First-principles data

| Compound | Space group | System | experiment | Theory | Remark | Surface ionization energy [eV] |
|---|---|---|---|---|---|---|
| hexagonal Al3 C3 Sc1 | No. 194 | (0001) slab, outermost layer half a plane of Sc, subsurface C, from the bulk band edges | - | DFT-HSE06 | - | 1.73 |
| pseudobrookite-type FeTi2O5 | - | (001) slab, outermost layer O, subsurface Ti, from the bulk band edges | - | r2SCAN+U | - | 5.29 |
| monoclinic Br1 Cl5 Cs2 | No. 11 | (010) slab | - | r2SCAN+rVV10 | - | 6.45 |
| zinc-blende InP | F-43m | (110) surface | surface ionisation energy 5.77 eV (single crystal, (110) face, 1x1 surface) | r2SCAN+rVV10 | - | 5.41 |
| monoclinic Fe2 O9 S2 | No. 12 | (10-1) slab | - | r2SCAN+U | - | 7.68 |
| moganite-type AlPO4 | - | (101) slab | - | DFT-r2SCAN | - | 8.22 |
| monoclinic Ge1 Se4 Sn1 | No. 15 | 2D form, 1 layer | - | DFT (LDA) | - | 6.03 |
| tetragonal Ag1 In3 P2 Te2 | No. 115 | (114) slab, outermost layer In, subsurface PTe, from the bulk band edges | - | r2SCAN+rVV10 | - | 4.98 |
| CuB2S4O16 | P-1 | (-111) surface, ending in half a plane of O over 2 O, B, O, half a plane of O and O, from the bulk band edges | - | DFT-HSE06 | - | 10.27 |
| orthorhombic Bi1 Cu1 Se2 | No. 62 | (102) slab, outermost layer Se, subsurface 2 Cu, from the bulk band edges | - | DFT-HSE06 | - | 5.23 |
| rhombohedral Al3 N1 O3 | No. 166 | (01-12) slab | - | DFT-r2SCAN | - | 5.50 |
| tetragonal As2 Ba1 Ge1 | No. 122 | (110) slab, 15.8 Å film | - | DFT-HSE06 | - | 3.95 |
| CsNdS2 | R-3m | (10-14) surface | - | r2SCAN+rVV10 | 4f levels left out | 4.54 |
| trigonal Bi1 Br1 S1 | No. 164 | (0001) slab | - | r2SCAN+rVV10 | - | 6.51 |
| triclinic O5 S1 Te1 | No. 2 | (001) slab, outermost layer O (out of SO), subsurface O, O, S (out of SO) and O, from the bulk band edges | - | r2SCAN+rVV10 | - | 8.95 |
| La5Gd3O12 | P1 | (01-1) surface, ending in O over LaO2, from the bulk band edges | - | DFT-HSE06 | - | 5.17 |
| triclinic Bi3 Nb1 O7 | No. 2 | (110) slab, outermost layer half a plane of Bi, subsurface 2 O, from the bulk band edges | - | DFT-r2SCAN | - | 4.67 |
| tetragonal Al1 Cr1 O6 Sb1 | No. 102 | (100) slab, outermost layer 3 O, subsurface AlCrSb, from the bulk band edges | - | r2SCAN+U | - | 8.02 |
| tetragonal Ag3 S4 Ta1 | No. 121 | (001) slab | - | r2SCAN+rVV10 | - | 6.01 |
| rhombohedral F6 Mg1 Ti1 | No. 148 | (01-12) slab | - | r2SCAN+U+rVV10 | - | 10.40 |
| hexagonal antiperovskite Ba3SbN | - | (11-20) slab, outermost layer Ba, subsurface BaSbN, from the bulk band edges | - | r2SCAN+rVV10 | - | 2.17 |
| K2SnCl6 | P21/c | (10-2) surface, ending in Cl over KCl, from the bulk band edges | - | r2SCAN+rVV10 | - | 7.43 |
| orthorhombic C2 N7 Pt1 Sr6 | No. 18 | (010) slab, outermost layer N, subsurface C, N and Sr, from the bulk band edges | - | DFT-HSE06 | - | 3.30 |
| tetragonal O8 Rb2 V3 | No. 100 | (100) slab, outermost layer O, subsurface Rb, from the bulk band edges | - | r2SCAN+U | - | 5.15 |
| Bi2Mg4O9 | P-3c1 | (0001) surface | - | r2SCAN+rVV10 | - | 6.15 |
| La3FeO7 | Cmcm | (101) surface, ending in half a plane of O over O and O, from the bulk band edges | - | DFT-HSE06 | - | 6.03 |
| tetragonal Cu3 P1 Se4 | No. 121 | (110) slab, outermost layer Se, subsurface 2 Cu, from the bulk band edges | - | DFT-r2SCAN | - | 5.55 |
| triclinic C9H7BrCuN3O2 | No. 2 | (111) slab, outermost layer CNH2Br, subsurface CuC4N2H, from the bulk band edges | - | DFT-HSE06 | - | 5.39 |
| B2S2O9 | C2 | sheet, 1 layer | - | r2SCAN+D3(BJ) | - | 9.97 |
| triclinic Ba1 Fe2 O8 P2 | No. 1 | (001) slab, outermost layer half a plane of Ba, subsurface O, P and 2 O, from the bulk band edges | - | DFT-HSE06 | - | 4.01 |
| SrSn2Te3 | C2/m | (010) surface, 13.7 Å film | - | DFT-PBEsol | - | 4.94 |
| monoclinic Ba7 Ca2 Cr2 Mn3 O20 | No. 12 | (001) slab, outermost layer O, subsurface half a plane of Ba and Cr, from the bulk band edges | - | DFT-HSE06 | - | 5.00 |